monoclinic Ba2MnP2O8 (space group P21/c), (001) slab, top layer O, then Ba and PO2, from the bulk band edges
functional: r2SCAN+U
surface ionization potential: 4.58 eV

orthorhombic AgCaF3 (space group Pnma), (010) slab, top layer a half-occupied layer of AgF, then F, from the bulk band edges
functional: HSE06
surface ionization potential: 7.79 eV

monoclinic CaSeO3 (space group P21/c), (10-1) slab, top layer O, then O and CaO, from the bulk band edges
functional: HSE06
surface ionization potential: 7.54 eV

orthorhombic CdTmCsTe3 (space group Cmcm), (010) slab, top layer a half-occupied layer of Cs, then 2 Te, from the bulk band edges
functional: r2SCAN+rVV10
remark: 4f levels left out
surface ionization potential: 2.75 eV

tetragonal Ga3Ru (space group P42/mnm), (001) slab, top layer a half-occupied layer of Ga, then Ga, from the bulk band edges
functional: r2SCAN
surface ionization potential: 4.45 eV

monoclinic WScN3 (space group P21/m), (010) slab, t_film = 6.9 Å
functional: optB88-vdW
surface ionization potential: 4.48 eV

BiGaTeO6 (space group P312), (11-20) surface, 10.4 Å film
functional: HSEsol+SOC
surface ionization potential: 7.84 eV

SnZnSe2, sheet, +1.2% biaxial strain in its plane
functional: r2SCAN
remark: doubtful
ionization potential: 5.64 eV

orthorhombic Cu2SO4 (space group Fddd), (111) slab, top layer Cu, then O, from the bulk band edges
functional: HSE06
surface ionization potential: 6.02 eV

orthorhombic PbTlI3 (space group Cmcm), (011) slab, top layer I, then I and I, from the bulk band edges
functional: r2SCAN+rVV10
surface ionization potential: 6.38 eV

AgInSeS (space group Cc), (11-1) surface, ending in Ag over S, from the bulk band edges
functional: r2SCAN+rVV10
surface ionization potential: 5.80 eV

rhombohedral MgS (space group R3m), (01-12) slab, top layer a half-occupied layer of S, then Mg, S, Mg and S, from the bulk band edges
functional: HSE06
surface ionization potential: 7.40 eV

monoclinic CuCoP2O8 (space group P21/m), (001) slab, top layer O, then P, from the bulk band edges
functional: HSE06
remark: The electron affinity lies outside the usual range, so it may be wrong
surface ionization potential: 9.46 eV

monoclinic MnMgF4 (space group C2/c), (001) slab, t_film = 5.5 Å
functional: r2SCAN
surface ionization potential: 5.88 eV

Al4SnO7 (space group Pmn21), (100) surface, ending in AlO over O, from the bulk band edges
functional: HSE06
surface ionization potential: 6.99 eV

tetragonal Cd3Mg2Se2Te3 (space group I-4m2), (100) slab, t_film = 8.9 Å
functional: optPBE-vdW
surface ionization potential: 5.76 eV

triclinic Fe2GeO5 (space group P-1), (011) slab, top layer O, then O and Fe, from the bulk band edges
functional: HSE06
surface ionization potential: 8.25 eV

rhombohedral SrBaTeSe (space group R3m), (10-11) slab, top layer a half-occupied layer of Ba, then Se, from the bulk band edges
functional: r2SCAN+rVV10
surface ionization potential: 3.54 eV

tetragonal BiMgBaF (space group P4/nmm), (100) slab, t_film = 9.3 Å
functional: r2SCAN
surface ionization potential: 3.28 eV

cubic FeAgCs2Cl6 (space group Fm-3m), (110) slab, t_film = 10.7 Å
functional: HSE06
remark: not the ground state
surface ionization potential: 7.06 eV

anti-K2NiF4-type Ca4As2O, (001) slab, top layer Ca, then As, from the bulk band edges
functional: r2SCAN
surface ionization potential: 3.74 eV

rhombohedral IrY3O6 (space group R-3), (21-34) slab, top layer YO2, then YIrO2, from the bulk band edges
functional: r2SCAN
surface ionization potential: 3.59 eV

γ-LiIO3, (110) slab, top layer O, then I and O, from the bulk band edges
functional: r2SCAN
surface ionization potential: 6.04 eV

LiYbO2, (001) film, about 7 Å thick, with Er for the outermost Yb
functional: PBEsol
remark: 4f levels left out
ionization potential: 3.51 eV